Simulation summary

[r²SCAN] Ge3Sn (P21/m, no. 11): unit cell volume = 206.4 Å³, number of atoms in the cell = 8, volume per atom = 25.80 Å³
[r²SCAN+rVV10] LaRuGa3 (I4mm): unit cell volume (10 atoms) = 195.3 Å³, volume per atom = 19.53 Å³
[r²SCAN+rVV10] La2InSi2 (Immm, no. 71): unit cell volume (10 atoms) = 250.3 Å³
[r²SCAN+SOC] InGa2AlSb4 (I-4, no. 82): unit cell volume = 487.5 Å³, number of formula units Z = 2